| Compound | Space group | Functional | Result |
|---|---|---|---|
| Co6Ga5Al | Cmmm | DFT (r2SCAN) | unit cell volume (24 atoms) 275.0 Å³ |
| SrLa4Y5 | P-6m2 | DFT (PBE) | volume of the unit cell 358.7 Å³; number of atoms in the cell 10 |